Simulation summary

1. C8H8N18O8 in #2: r2SCAN+rVV10 occupation n_2p per N atom 3.2, normalized first moment of the occupied N 2p projected density of states about the VBM -5.71 eV
2. LiPdCd2 in #225: r2SCAN meta-GGA occupation n_4d per Pd atom 9.6, EF-referenced center of mass of the occupied Pd 4d partial DOS -2.89 eV, occupation n_4d per Cd atom 10, EF-referenced center of mass of the occupied Cd 4d partial DOS -9.07 eV
3. Pb4O2SBr2 in #12: r2SCAN+rVV10 occupation n_6s per Pb atom 1.9, normalized first moment of the occupied Pb 6s projected density of states about the VBM -6.46 eV, occupation n_6p per Pb atom 1.1, normalized first moment of the occupied Pb 6p projected density of states about the VBM -2.96 eV, occupation n_2p per O atom 4.9, normalized first moment of the occupied O 2p projected density of states about the VBM -2.69 eV
4. Ti2Mn2CoIrSi2 in #115: r2SCAN meta-GGA occupation n_3d per Ti atom 3.0, normalized first moment of the occupied Ti 3d projected density of states about the VBM -2.86 eV, occupation n_3d per Mn atom 6.2, normalized first moment of the occupied Mn 3d projected density of states about the VBM -1.53 eV, occupation n_3d per Co atom 8.0, normalized first moment of the occupied Co 3d projected density of states about the VBM -2.57 eV
5. K3ErSi3O8(OH)2 in #62: r2SCAN meta-GGA occupation n_3p per Si atom 0.9, normalized first moment of the occupied Si 3p projected density of states about the VBM -3.76 eV, occupation n_2p per O atom 5.1, normalized first moment of the occupied O 2p projected density of states about the VBM -2.09 eV
6. α-tantalum oxide phosphate: r2SCAN meta-GGA occupation n_5d per Ta atom 2.4, normalized first moment of the occupied Ta 5d projected density of states about the VBM -3.84 eV, occupation n_3p per P atom 1.0, normalized first moment of the occupied P 3p projected density of states about the VBM -5.61 eV, occupation n_2p per O atom 5.0, normalized first moment of the occupied O 2p projected density of states about the VBM -2.86 eV
7. Co3TeO8 in #186: r2SCAN+U occupation n_2p per O atom 4.9, normalized first moment of the occupied O 2p projected density of states about the VBM -3.38 eV
8. Mg2NiCu in #225: r2SCAN meta-GGA occupation n_3d per Ni atom 9.1, EF-referenced center of mass of the occupied Ni 3d partial DOS -1.46 eV, occupation n_3d per Cu atom 9.9, EF-referenced center of mass of the occupied Cu 3d partial DOS -3.25 eV